First-principles data

r2SCAN+rVV10 gives S6 Tl3 Tm1 Y2 in No. 12 (remark: 4f levels left out) an E above hull of 1 meV/atom, a ρ_calc of 6.26 g/cm3 and a formation energy per atom including spin-orbit coupling of -1.705 eV atom⁻¹. r2SCAN+rVV10 predicts that Br6 Cd1 In4 in No. 128 has an E above hull of 4 meV/atom, a cohesive energy E_c of 2.71 eV atom⁻¹ and a ρ_calc of 5.24 g/cm3. r2SCAN+U predicts that In2 O4 W1 in No. 164 has an E above hull of 228 meV/atom and a ρ_calc of 5.86 g/cm3. r2SCAN+rVV10 gives C12H24B2F8Na5NdO21 in R32 (remark: 4f levels left out) an E above hull of 119 meV/atom and a ρ_calc of 2.17 g/cm3. r2SCAN+rVV10 gives ICl3 (iodine(III) chloride) in No. 2 an E above hull of 0.0 meV/atom, a cohesive energy E_c of 1.70 eV atom⁻¹, a ρ_calc of 3.28 g/cm3 and a formation energy per atom including spin-orbit coupling of -0.358 eV atom⁻¹. In the lab, it shows a density of 3.2 g/cm³ (triclinic, 298 K) and a formation enthalpy of -21.8 kcal/mol (298 K). r2SCAN+rVV10 gives C8H17B10NO in No. 4 an E above hull of 236 meV/atom, a cohesive energy E_c of 4.80 eV atom⁻¹ and a ρ_calc of 1.25 g/cm3. r2SCAN+rVV10 gives Cl2 I1 Lu1 in No. 12 an E above hull of 4 meV/atom, a cohesive energy E_c of 4.42 eV atom⁻¹, a ρ_calc of 4.75 g/cm3 and a formation energy per atom including spin-orbit coupling of -2.248 eV atom⁻¹. r2SCAN+U gives Ce2 O4 Sr1 in No. 62 an E above hull of 21 meV/atom and a ρ_calc of 6.28 g/cm3. r²SCAN predicts that Ge1 P2 Sr1 in No. 15 has an E above hull of 42 meV/atom, a cohesive energy E_c of 3.81 eV atom⁻¹ and a ρ_calc of 3.80 g/cm3. r2SCAN+U predicts that MnPO4 in Pnma has an E above hull of 16 meV/atom and a ρ_calc of 3.60 g/cm3. Measurements on it find a density of 3.4 g/cm³ (purpurite). r2SCAN+U gives SrCoF4 in I4/mcm an E above hull of 69 meV/atom and a ρ_calc of 4.33 g/cm3. r²SCAN gives barium fluorapatite (Ba5(PO4)3F) an E above hull of 0.0 meV/atom, a cohesive energy E_c of 5.86 eV atom⁻¹ and a ρ_calc of 4.72 g/cm3. r2SCAN+rVV10 predicts that C10H11BrClNO3 in No. 4 has an E above hull of 297 meV/atom, a cohesive energy E_c of 4.66 eV atom⁻¹ and a ρ_calc of 1.91 g/cm3. r2SCAN+rVV10 gives ordered RbYTe0.5S1.5 in No. 156 an E above hull of 30 meV/atom, a cohesive energy E_c of 4.78 eV atom⁻¹, a ρ_calc of 4.08 g/cm3 and a formation energy per atom including spin-orbit coupling of -2.019 eV atom⁻¹. r2SCAN+rVV10 gives Cl2 I1 Na1 in No. 166 an E above hull of 40 meV/atom, a cohesive energy E_c of 2.46 eV atom⁻¹, a ρ_calc of 2.98 g/cm3 and a formation energy per atom including spin-orbit coupling of -1.167 eV atom⁻¹. r²SCAN gives Ag2 Ni1 S4 V1 in No. 111 an E above hull of 26 meV/atom, a cohesive energy E_c of 3.91 eV atom⁻¹ and a ρ_calc of 3.97 g/cm3. r²SCAN gives F5 Li1 Te1 in No. 9 an E above hull of 7 meV/atom, a cohesive energy E_c of 3.69 eV atom⁻¹, a ρ_calc of 3.65 g/cm3 and a formation energy per atom including spin-orbit coupling of -2.507 eV atom⁻¹. r2SCAN+rVV10 predicts that C16H20MnN8O6 in No. 2 has an E above hull of 247 meV/atom, a cohesive energy E_c of 4.77 eV atom⁻¹ and a ρ_calc of 1.70 g/cm3. r²SCAN gives C14 Laves phase CsNa2 in No. 194 an E above hull of 2 meV/atom, a cohesive energy E_c of 0.94 eV atom⁻¹ and a ρ_calc of 1.69 g/cm3. r2SCAN+U gives Mn3Nb6O11 in P-3m1 an E above hull of 0.0 meV/atom and a ρ_calc of 6.08 g/cm3. r²SCAN gives triclinic CaSi2O5 an E above hull of 62 meV/atom, a cohesive energy E_c of 6.32 eV atom⁻¹ and a ρ_calc of 3.55 g/cm3. r2SCAN+U gives I8 K3 Pu1 Rb3 in No. 166 an E above hull of 2 meV/atom and a ρ_calc of 3.61 g/cm3. r²SCAN gives Ag1 Ga1 Ge2 O6 in No. 15 an E above hull of 89 meV/atom, a cohesive energy E_c of 4.62 eV atom⁻¹ and a ρ_calc of 4.98 g/cm3. r2SCAN+rVV10 predicts that Br3 Cs1 In1 Rb1 in No. 65 has an E above hull of 61 meV/atom, a cohesive energy E_c of 3.00 eV atom⁻¹ and a ρ_calc of 4.19 g/cm3. r2SCAN+rVV10 gives Cs1 O4 Sb1 Ti1 in No. 11 an E above hull of 56 meV/atom, a cohesive energy E_c of 5.21 eV atom⁻¹, a ρ_calc of 4.48 g/cm3 and a formation energy per atom including spin-orbit coupling of -2.367 eV atom⁻¹. r2SCAN+rVV10 predicts that C10H6N2O4 in P-1 has an E above hull of 511 meV/atom, a cohesive energy E_c of 5.15 eV atom⁻¹ and a ρ_calc of 1.69 g/cm3. r2SCAN+rVV10 predicts that As7 Cl1 Cu1 P1 S7 in No. 14 has an E above hull of 0.0 meV/atom, a cohesive energy E_c of 3.30 eV atom⁻¹ and a ρ_calc of 3.41 g/cm3. r2SCAN+U predicts that F6 Fr1 Ni1 V1 in No. 74 has an E above hull of 0.0 meV/atom, a ρ_calc of 5.24 g/cm3 and a formation energy per atom including spin-orbit coupling of -2.926 eV atom⁻¹. r²SCAN predicts that Ag1 As2 O8 Ta1 in No. 164 has an E above hull of 75 meV/atom, a cohesive energy E_c of 4.91 eV atom⁻¹, a ρ_calc of 5.63 g/cm3 and a formation energy per atom including spin-orbit coupling of -1.632 eV atom⁻¹. r2SCAN+rVV10 gives Ba1 Cl8 Ir1 Li2 in No. 2 an E above hull of 61 meV/atom, a cohesive energy E_c of 3.66 eV atom⁻¹, a ρ_calc of 3.61 g/cm3 and a formation energy per atom including spin-orbit coupling of -1.705 eV atom⁻¹. r2SCAN+rVV10 gives C12H10Cl2N6O8 in No. 2 an E above hull of 697 meV/atom, a cohesive energy E_c of 4.48 eV atom⁻¹ and a ρ_calc of 1.85 g/cm3. r²SCAN gives La8Si5ON14 in P-1 an E above hull of 0.0 meV/atom, a cohesive energy E_c of 6.16 eV atom⁻¹ and a ρ_calc of 5.95 g/cm3.